Computed values

Task: estimate the r²SCAN with HSE06 band edges result for a Be-site vacancy (V_Be) in ZnBe2S3 (space group Fdd2, no. 43) (site 8a at 0 0 0.5, in the growth that favours it most) (remark: further charges may be stable).
Answer: E_form (E_F at midgap) 0.80 eV

Q: What does r2SCAN give for La3AsO6 (space group Cmc21)?
A: The conduction-band effective mass is 4.20 m_e.

Q: What does r²SCAN+rVV10 give for Y6RhSb2 (space group P-62m, no. 189)?
A: The bulk resistivity times mean free path along the axis where the product is largest is 65.1 ×10⁻¹⁶ Ω m² and the transport spin polarization is 42 %.

Task: estimate the HSE06 result for a Si-site vacancy (V_Si) in tribarium silicate (space group I4/mcm, no. 140).
Answer: transition level (2−/4−) above E_v 1.89 eV and transition level (2−/4−) below E_c 3.12 eV